DFT results

monoclinic C₁₆H₁₀N₄O₅ [C2/c, #15]; r2SCAN+rVV10; volume of the unit cell 1277 Å³; number of atoms in the cell 140
orthorhombic GdSeCl [Pmmn, #59]; r2SCAN+rVV10; volume of the unit cell (Z = 2) 175.1 Å³
orthorhombic yttrium silver palladium oxide (YAg₃PdO₄) [Pnma, #62]; HSE; volume of the unit cell 539.3 Å³; number of atoms in the cell 36; volume per atom 14.98 Å³
CuAu-ordered InGaP₂ [P4̄m2, #115]; r²SCAN; volume of the unit cell 91.56 Å³; number of formula units Z 1